Crystal	Space group	System	Theory	V_O hopping barrier E_mig for the easiest percolating pathway [eV]
rhombohedral BaPbZr2O6	R3	ion: O, by: vacancy, directions: 1	r²SCAN (on a learned potential's structures, which DFT didn't relax again where its forces were small, with any size correction from that potential's own relaxations)	0.57